C3H10BaNO9P3 (space group No. 2) by r2SCAN+rVV10 → elastic constant (C45) -3.1 GPa, elastic constant (C46) -2.3 GPa, elastic constant (C56) 1.6 GPa
Ag2BiAlS4 (space group No. 31) by r2SCAN meta-GGA → elastic constant (C44) 6.3 GPa, elastic constant (C55) 13.8 GPa, elastic constant (C66) 13.2 GPa
Mn6Ga5Al (space group No. 65) by r2SCAN meta-GGA → elastic constant (C44) 89.9 GPa, elastic constant (C55) 90.4 GPa, elastic constant (C66) 74.6 GPa
clinopyroxene SrCoGe2O6 by r2SCAN+U → elastic constant (C46) 0.4 GPa
C17H23NO4 (space group No. 1) by r2SCAN+rVV10 → elastic constant (C24) -2.0 GPa, elastic constant (C25) -0.6 GPa, elastic constant (C26) 2.7 GPa, elastic constant (C34) -3.7 GPa, elastic constant (C35) -2.2 GPa, elastic constant (C36) 0.5 GPa
BaTeF6 (space group P21/c) by r2SCAN meta-GGA → elastic constant (C11) 66.2 GPa, elastic constant (C12) 18.4 GPa, elastic constant (C13) 21.2 GPa, elastic constant (C22) 48.3 GPa, elastic constant (C23) 27.3 GPa, elastic constant (C33) 61.9 GPa
Y4Pd3Au (space group No. 25) by r2SCAN meta-GGA → elastic constant (C44) 36.7 GPa, elastic constant (C55) 23.2 GPa, elastic constant (C66) 35.4 GPa
LaIr2Ga3 (space group No. 63) by r2SCAN meta-GGA → elastic constant (C44) 50.9 GPa, elastic constant (C55) 34.9 GPa, elastic constant (C66) 48.8 GPa
La10Se19 (space group P42/n) by r2SCAN+rVV10 → elastic constant (C16) -9.6 GPa
AgIn5 (space group Cmmm) by r2SCAN meta-GGA (remark: elastically unstable) → elastic constant (C44) -1.4 GPa, elastic constant (C55) 4.2 GPa, elastic constant (C66) -2.1 GPa
Ca8Bi5Te (space group I-4) by r2SCAN+rVV10 → elastic constant (C11) 78.1 GPa, elastic constant (C12) 20.8 GPa, elastic constant (C13) 20.3 GPa, elastic constant (C33) 75.6 GPa, elastic constant (C44) 16.3 GPa, elastic constant (C66) 18.7 GPa
ZrSnSe3 (space group No. 62) by r2SCAN+rVV10 → elastic constant (C11) 36.9 GPa, elastic constant (C12) 19.9 GPa, elastic constant (C13) 19.2 GPa, elastic constant (C22) 92.3 GPa, elastic constant (C23) 13.6 GPa, elastic constant (C33) 36.4 GPa
CrZn7 (space group Fm-3m) by r2SCAN meta-GGA → elastic constant (C11) 135 GPa, elastic constant (C12) 68.9 GPa, elastic constant (C44) 51.3 GPa
La6PdSe5 (space group No. 12) by r2SCAN+rVV10 → elastic constant (C44) 42.1 GPa, elastic constant (C55) 45.7 GPa, elastic constant (C66) 33.4 GPa, elastic constant (C15) -15.8 GPa, elastic constant (C25) 16.7 GPa, elastic constant (C35) 0.9 GPa
K3Pb2Cl8 (space group No. 2) by r2SCAN+rVV10 → elastic constant (C45) 0.6 GPa, elastic constant (C46) -0.2 GPa, elastic constant (C56) -1.7 GPa
C6H14N4S2 (space group No. 2) by r2SCAN+rVV10 → elastic constant (C45) -1.8 GPa, elastic constant (C46) -2.2 GPa, elastic constant (C56) -0.7 GPa
Sc4C2As (space group No. 63) by r2SCAN meta-GGA → elastic constant (C11) 249 GPa, elastic constant (C12) 67.9 GPa, elastic constant (C13) 64.7 GPa, elastic constant (C22) 199 GPa, elastic constant (C23) 83.6 GPa, elastic constant (C33) 214 GPa
Ba8Au3N (space group No. 21) by r2SCAN meta-GGA → elastic constant (C11) 22.9 GPa, elastic constant (C12) 10.1 GPa, elastic constant (C13) 11.8 GPa, elastic constant (C22) 18.5 GPa, elastic constant (C23) 8.1 GPa, elastic constant (C33) 32.6 GPa
Hf2VAl3 (space group No. 166) by r2SCAN meta-GGA → elastic constant (C11) 254 GPa, elastic constant (C12) 60.7 GPa, elastic constant (C13) 65.6 GPa, elastic constant (C33) 260 GPa, elastic constant (C44) 116 GPa, elastic constant (C14) 7.6 GPa
Sc2Te5O13 (space group No. 2) by r2SCAN+rVV10 → elastic constant (C24) 3.5 GPa, elastic constant (C25) 2.1 GPa, elastic constant (C26) -12.8 GPa, elastic constant (C34) -12.5 GPa, elastic constant (C35) 4.5 GPa, elastic constant (C36) 5.1 GPa
Cr2(PO4)Br (space group No. 14) by r2SCAN+U → elastic constant (C46) -5.5 GPa
BaPtO3 (space group No. 12) by r2SCAN meta-GGA → elastic constant (C46) 4.4 GPa
Cu2ZnGeTe2S2 (space group No. 42) by r2SCAN meta-GGA → elastic constant (C44) 37.5 GPa, elastic constant (C55) 38.3 GPa, elastic constant (C66) 17.8 GPa
MnScInBr6 (space group No. 149) by r2SCAN+U+rVV10 → elastic constant (C11) 41.9 GPa, elastic constant (C12) 20.9 GPa, elastic constant (C13) 15.0 GPa, elastic constant (C33) 17.9 GPa, elastic constant (C44) 8.6 GPa, elastic constant (C15) -5.5 GPa
Ca4RhCu3 (space group Pmm2) by r2SCAN meta-GGA → elastic constant (C44) 24.8 GPa, elastic constant (C55) 24.3 GPa, elastic constant (C66) 25.8 GPa
Zr2CoNi6 (space group No. 12) by r2SCAN meta-GGA → elastic constant (C11) 311 GPa, elastic constant (C12) 151 GPa, elastic constant (C13) 103 GPa, elastic constant (C22) 322 GPa, elastic constant (C23) 120 GPa, elastic constant (C33) 320 GPa
YMgAgIn (space group No. 216) by r2SCAN meta-GGA → elastic constant (C11) 83.7 GPa, elastic constant (C12) 56.2 GPa, elastic constant (C44) 40.6 GPa
Mg2Pt5Cu (space group I4/mmm) by r2SCAN meta-GGA → elastic constant (C11) 329 GPa, elastic constant (C12) 96.3 GPa, elastic constant (C13) 156 GPa, elastic constant (C33) 249 GPa, elastic constant (C44) 106 GPa, elastic constant (C66) 58.1 GPa
TiGeSe4 (space group No. 36) by r2SCAN+rVV10 → elastic constant (C11) 126 GPa, elastic constant (C12) 15.5 GPa, elastic constant (C13) 16.5 GPa, elastic constant (C22) 32.2 GPa, elastic constant (C23) 16.2 GPa, elastic constant (C33) 86.0 GPa
ZrCl (space group No. 164) by r2SCAN+rVV10 → elastic constant (C11) 131 GPa, elastic constant (C12) 59.2 GPa, elastic constant (C13) 11.1 GPa, elastic constant (C33) 57.2 GPa, elastic constant (C14) 3.3 GPa
NiInSn3 (space group No. 12) by r2SCAN meta-GGA → elastic constant (C44) 32.0 GPa, elastic constant (C55) 39.5 GPa, elastic constant (C66) 26.1 GPa, elastic constant (C15) -0.8 GPa, elastic constant (C25) -5.0 GPa, elastic constant (C35) 2.0 GPa
VMo3Se8 (space group No. 187) by PBEsol+U → elastic constant (C11) 163 GPa, elastic constant (C12) 47.0 GPa, elastic constant (C13) 9.1 GPa, elastic constant (C33) 20.3 GPa, elastic constant (C44) 7.6 GPa